First-principles data

When ScPtSi (space group No. 62) is calculated with r²SCAN, the unit cell volume (12 atoms) is 198.8 Å³. When NaLaHf2Se6 (space group Amm2) is calculated with MACE-MPA-0 (machine-learned potential), the unit cell volume is 565.1 Å³, the number of atoms in the cell is 20 and the volume per atom is 28.26 Å³. We ran r²SCAN on Ti₁₃O₁₅ (space group No. 223) and found that its unit cell volume (Z = 2) is 565.6 Å³ and its volume per atom is 10.10 Å³. When Cu₂SnBi (space group No. 156) is calculated with GGA-PBEsol, the unit cell volume (Z = 4) is 313.7 Å³ and the volume per atom is 19.61 Å³. We ran r²SCAN on BaCo₂Ge₂O₇ (space group No. 62) and found that its unit cell volume (Z = 4) is 681.6 Å³. When MgMnSe2 (space group Pna21) is calculated with r2SCAN+rVV10, the unit cell volume (Z = 4) is 406.4 Å³ and the volume per atom is 25.40 Å³. We ran GGA-PBE on YSc₄N₅ (space group No. 71) and found that its unit cell volume (Z = 2) is 244.0 Å³. When YGeTe₄ (space group No. 36) is calculated with r2SCAN+rVV10, the unit cell volume (Z = 4) is 762.2 Å³ and the volume per atom is 31.76 Å³. When BeAl (space group No. 166) is calculated with MACE-MPA-0 (machine-learned potential), the unit cell volume (hexagonal axes) is 76.47 Å³ and the number of atoms in the cell is 6. When Cd₂SSe (space group No. 156) is calculated with Stillinger-Weber (force field), the unit cell volume (4 atoms) is 104.9 Å³. We ran r²SCAN on Sc₂B₂S (space group No. 187) and found that its unit cell volume (Z = 1) is 64.55 Å³ and its volume per atom is 12.91 Å³. We ran rev-vdW-DF2 on millerite (NiS) and found that its unit cell volume (hexagonal axes, 18 atoms) is 246.2 Å³ and its volume per atom is 13.68 Å³. We ran r²SCAN on Zr₂Ni₂Sn (space group No. 65) and found that its unit cell volume is 175.5 Å³ and its number of formula units Z is 2. When Rb₄SeTe (space group No. 123) is calculated with PET-MAD-S 1.6 (machine-learned potential), the unit cell volume (6 atoms) is 283.0 Å³. We ran PET-OMat-S (machine-learned potential) on C16 Zr₂Fe and found that its unit cell volume is 224.9 Å³ and its number of formula units Z is 4. We ran PET-OMAD-S (machine-learned potential) on HT-LiCoO₂ and found that its unit cell volume (hexagonal axes) is 94.68 Å³ and its number of atoms in the cell is 12. When Tb₃ReB₇ (space group No. 63) is calculated with r²SCAN, the unit cell volume (Z = 4) is 527.6 Å³. When Ba₄N₂ClF (space group No. 166) is calculated with r2SCAN+rVV10, the unit cell volume (hexagonal axes, 24 atoms) is 595.4 Å³. We ran GFN1-xTB (tight binding) on WMo₃S₆Se₂ (space group No. 25) (remark: doubtful: it relaxed to a cell whose proportions differ from the given one's by over 8%) and found that its unit cell volume (12 atoms) is 216.5 Å³. When SiSn (space group No. 156) is calculated with PET-OMAD-S (machine-learned potential), the unit cell volume is 161.3 Å³ and the number of formula units Z is 3. When SiSe₃ (space group No. 64) is calculated with r2SCAN+rVV10, the unit cell volume is 3555 Å³, the number of atoms in the cell is 128 and the volume per atom is 27.77 Å³. When TaMnGa₂ (space group No. 65) is calculated with PET-OMat-S (machine-learned potential), the unit cell volume is 248.8 Å³, the number of formula units Z is 4 and the volume per atom is 15.55 Å³. We ran r2SCAN+D3(BJ) on cubic LiWO₃ (space group No. 221) and found that its unit cell volume (Z = 1) is 57.30 Å³. We ran r²SCAN on Ni₃Pd₅ (space group No. 123) and found that its unit cell volume is 107.6 Å³ and its number of formula units Z is 1.